Calculated properties

At the r²SCAN level, Zr8N7 (space group C2/m) shows a lattice constant a of 11.24 Å, a lattice constant b of 6.499 Å and a lattice constant c of 5.618 Å. According to r2SCAN+rVV10, Pm-3m YAg (100) grown on Pmc2_1 ScAlN2 (010) [wurtzite (10-10)] (remark: this method failed a lab check: work of separation) has a work of separation of 1.93 J/m². At the LDA level, ordered PtS1.5Te0.5 (space group C2/m) shows a density of states within about 0.4 eV of the Fermi level of 0.179 states/eV per atom. At the r2SCAN+rVV10 level, P6/mmm AlB2(10-12) on P-4m2 AlInP2(100) [zincblende (110)] (remark: this method failed a lab check: work of separation) shows a work of separation of 1.32 J/m².